Simulation summary

According to r2SCAN+rVV10, hexagonal BiFr2Na (P6_3/mmc) has a Bi 6s PDOS per atom integrated over occupied states of 1.9, a mean energy of the filled bismuth 6s states measured from the valence band edge of -9.11 eV, a Bi 6p PDOS per atom integrated over occupied states of 4.6 and a mean energy of the filled bismuth 6p states measured from the valence band edge of -0.40 eV.
According to r2SCAN+rVV10, monoclinic HI3Rb4 (P2/c) has a Rb 4p PDOS per atom integrated over occupied states of 6.0, a mean energy of the filled rubidium 4p states measured from the valence band edge of -10.51 eV, a H 1s PDOS per atom integrated over occupied states of 1.6, a mean energy of the filled hydrogen 1s states measured from the valence band edge of -0.09 eV, an I 5p PDOS per atom integrated over occupied states of 5.8 and a mean energy of the filled iodine 5p states measured from the valence band edge of -1.58 eV.
According to r²SCAN, tetragonal AgGa9Mg2 (P4/mmm) has an Ag 4d PDOS per atom integrated over occupied states of 9.7, a band center ε_4d − E_F of occupied Ag states of -5.37 eV, a Ga 4s PDOS per atom integrated over occupied states of 1.3, a band center ε_4s − E_F of occupied Ga states of -5.62 eV, a Ga 4p PDOS per atom integrated over occupied states of 2.1 and a band center ε_4p − E_F of occupied Ga states of -4.05 eV.
According to r²SCAN, D022 Pd3Ta (I4/mmm) has a Ta 5d PDOS per atom integrated over occupied states of 3.7, a band center ε_5d − E_F of occupied Ta states of -3.26 eV, a Pd 4d PDOS per atom integrated over occupied states of 9.2 and a band center ε_4d − E_F of occupied Pd states of -3.63 eV.
At the r²SCAN level, hexagonal Al3CuLa3Sn2 (P-62m) shows an Al 3p PDOS per atom integrated over occupied states of 2.1, a band center ε_3p − E_F of occupied Al states of -2.69 eV, a Sn 5s PDOS per atom integrated over occupied states of 1.3, a band center ε_5s − E_F of occupied Sn states of -7.31 eV, a Sn 5p PDOS per atom integrated over occupied states of 2.7 and a band center ε_5p − E_F of occupied Sn states of -2.06 eV.
According to r²SCAN, tetragonal Mg5SnZn4 (P4/mmm) has a Zn 3d PDOS per atom integrated over occupied states of 10, a band center ε_3d − E_F of occupied Zn states of -7.69 eV, a Sn 5s PDOS per atom integrated over occupied states of 1.8, a band center ε_5s − E_F of occupied Sn states of -7.28 eV, a Sn 5p PDOS per atom integrated over occupied states of 3.4 and a band center ε_5p − E_F of occupied Sn states of -3.26 eV.
At the r2SCAN+rVV10 level, RbPBr3 (P-1) shows a Rb 4p PDOS per atom integrated over occupied states of 6.0, a mean energy of the filled rubidium 4p states measured from the valence band edge of -9.43 eV, a P 3p PDOS per atom integrated over occupied states of 2.9, a Br 4p PDOS per atom integrated over occupied states of 5.4 and a mean energy of the filled bromine 4p states measured from the valence band edge of -1.94 eV.
At the r2SCAN+rVV10 level, orthorhombic AlBa3ClS4 (Pnma) shows a Ba 5p PDOS per atom integrated over occupied states of 6.0, a mean energy of the filled barium 5p states measured from the valence band edge of -11.93 eV, an Al 3p PDOS per atom integrated over occupied states of 1.8, a S 3p PDOS per atom integrated over occupied states of 5.2, a mean energy of the filled sulfur 3p states measured from the valence band edge of -1.37 eV and a Cl 3p PDOS per atom integrated over occupied states of 5.8.
At the r2SCAN+rVV10 level, hexagonal BiLaPd (P6_3/mmc) shows a Bi 6s PDOS per atom integrated over occupied states of 1.6, a band center ε_6s − E_F of occupied Bi states of -11.54 eV, a Bi 6p PDOS per atom integrated over occupied states of 3.6 and a band center ε_6p − E_F of occupied Bi states of -3.03 eV.
According to r²SCAN, rhombohedral BaCm(CO3)2F (R-3m) has a C 2p PDOS per atom integrated over occupied states of 1.4, a mean energy of the filled carbon 2p states measured from the valence band edge of -6.35 eV, an O 2p PDOS per atom integrated over occupied states of 4.8, a mean energy of the filled oxygen 2p states measured from the valence band edge of -3.57 eV, a F 2p PDOS per atom integrated over occupied states of 5.7 and a mean energy of the filled fluorine 2p states measured from the valence band edge of -3.01 eV.
At the r2SCAN+rVV10 level, cubic Au3Nd3Sb4 (I-43d) shows a Nd 5d PDOS per atom integrated over occupied states of 2.2, a mean energy of the filled neodymium 5d states measured from the valence band edge of -2.51 eV, an Au 5d PDOS per atom integrated over occupied states of 9.6, a mean energy of the filled gold 5d states measured from the valence band edge of -5.06 eV, a Sb 5s PDOS per atom integrated over occupied states of 1.6 and a mean energy of the filled antimony 5s states measured from the valence band edge of -9.13 eV.
At the r²SCAN level, Ba5Ag5Zn2 (C2/m) shows a Ba 5p PDOS per atom integrated over occupied states of 6.0, a band center ε_5p − E_F of occupied Ba states of -14.32 eV, an Ag 4d PDOS per atom integrated over occupied states of 9.9, a band center ε_4d − E_F of occupied Ag states of -4.93 eV, a Zn 3d PDOS per atom integrated over occupied states of 10 and a band center ε_3d − E_F of occupied Zn states of -7.57 eV.
According to r²SCAN, monoclinic B3FeRh6 (Cm) has a Fe 3d PDOS per atom integrated over occupied states of 6.5, a band center ε_3d − E_F of occupied Fe states of -3.49 eV, a Rh 4d PDOS per atom integrated over occupied states of 8.2, a band center ε_4d − E_F of occupied Rh states of -3.12 eV, a B 2p PDOS per atom integrated over occupied states of 2.4 and a band center ε_2p − E_F of occupied B states of -4.84 eV.
According to r²SCAN, tetragonal BaCu2GeS4 (I-42m) has a Ba 5p PDOS per atom integrated over occupied states of 6.0, a mean energy of the filled barium 5p states measured from the valence band edge of -12.88 eV, a Cu 3d PDOS per atom integrated over occupied states of 9.8, a mean energy of the filled copper 3d states measured from the valence band edge of -1.81 eV, a Ge 4s PDOS per atom integrated over occupied states of 1.2 and a mean energy of the filled germanium 4s states measured from the valence band edge of -11.05 eV.
At the r²SCAN level, monoclinic Co4Ga2La3 (C2/m) shows a Ga 4s PDOS per atom integrated over occupied states of 1.2, a band center ε_4s − E_F of occupied Ga states of -6.89 eV, a Ga 4p PDOS per atom integrated over occupied states of 2.5 and a band center ε_4p − E_F of occupied Ga states of -2.50 eV.
At the r2SCAN+rVV10 level, trigonal F6Hg3Se2Sn (P-3m1) shows a Se 4p PDOS per atom integrated over occupied states of 4.5, a mean energy of the filled selenium 4p states measured from the valence band edge of -1.47 eV, a F 2p PDOS per atom integrated over occupied states of 5.7 and a mean energy of the filled fluorine 2p states measured from the valence band edge of -2.07 eV.